We ran r2SCAN+rVV10 on CePtBi in F-43m (at 300 K) and found that its phononic part of the thermal conductivity is 3.0 W/(m·K), its κ_lat without phonon-isotope scattering is 3.0 W/(m·K), its κ_lat (grain size 100 nm) is 2.0 W/(m·K), its phononic thermal diffusivity is 1.9 mm²/s, its ρc_v is 1.53 MJ/(m³ K) and its heat-capacity-weighted anharmonic linewidth-to-frequency ratio in percent is 1.3.
When SrCrO4 in I41/a (at 600 K) is calculated with r2SCAN, the κ_lat (a axis) is 1.7 W/(m·K), the lattice thermal conductivity along [010] is 1.7 W/(m·K) and the κ_lat (c axis) is 1.3 W/(m·K).
We ran r2SCAN on ZnGeP2 in P-4m2 (at 300 K) and found that its phononic part of the thermal conductivity is 51 W/(m·K), its κ_lat without phonon-isotope scattering is 58 W/(m·K), its κ_lat (grain size 100 nm) is 15 W/(m·K), its phononic thermal diffusivity is 28 mm²/s, its ρc_v is 1.83 MJ/(m³ K) and its heat-capacity-weighted anharmonic linewidth-to-frequency ratio in percent is 0.61. Experiment gives ZnGeP2 (chalcopyrite, I-42d) a thermal conductivity of 0.35 W/(cm K) (single crystal).
We ran r2SCAN+rVV10 on Ba4Ga4SnSe12 in P-421c (for T = 600 K) and found that its κ_lat (a axis) is 0.47 W/(m·K), its lattice thermal conductivity along [010] is 0.47 W/(m·K) and its κ_lat (c axis) is 0.72 W/(m·K).